[hybrid DFT (HSE06)] CaMgTi2O6 (R3): calculated minimum vertical gap between the valence and conduction bands = 5.28 eV, bandgap calculated with spin–orbit coupling (SOC) = 5.26 eV
[hybrid DFT (HSE06)] ZnCoP2O7 (P-1): calculated minimum vertical gap between the valence and conduction bands = 4.91 eV
[r2SCANh] SbI2Cl (P-1): calculated minimum vertical gap between the valence and conduction bands = 3.28 eV, density ρ = 3.91 g/cc, energy above the convex hull of competing phases = 16 meV per atom
[hybrid DFT (HSE06)] rhombohedral gadolinium chromium borate: calculated minimum vertical gap between the valence and conduction bands = 4.85 eV
[hybrid DFT (HSE06)] double perovskite Sr2CdWO6 (P2_1/c): calculated minimum vertical gap between the valence and conduction bands = 4.76 eV, bandgap calculated with spin–orbit coupling (SOC) = 4.56 eV, calculated smallest same-k valence-to-conduction gap with SOC = 4.62 eV
[hybrid DFT (HSE06)] VMnFeGe (F-43m): calculated minimum vertical gap between the valence and conduction bands = 1.33 eV, bandgap calculated with spin–orbit coupling (SOC) = 0.74 eV, calculated smallest same-k valence-to-conduction gap with SOC = 1.31 eV
[hybrid DFT (HSE06)] TlCuTcF6 (P312): calculated minimum vertical gap between the valence and conduction bands = 1.85 eV
[hybrid DFT (HSE06)] Rb2TcCl4F2 (C2/m): calculated minimum vertical gap between the valence and conduction bands = 3.22 eV
[hybrid DFT (HSE06)] Na2NiAlF7 (Imma): calculated minimum vertical gap between the valence and conduction bands = 6.57 eV
[hybrid DFT (HSE06)] La2ZrS5 (Pnma): calculated minimum vertical gap between the valence and conduction bands = 1.86 eV
[hybrid DFT (HSE06)] ordered Sr0.2Ca0.8O (I4/m): calculated minimum vertical gap between the valence and conduction bands = 5.23 eV, bandgap calculated with spin–orbit coupling (SOC) = 5.16 eV
[hybrid DFT (HSE06)] Na5CoO2Se (P4/mmm): calculated minimum vertical gap between the valence and conduction bands = 2.71 eV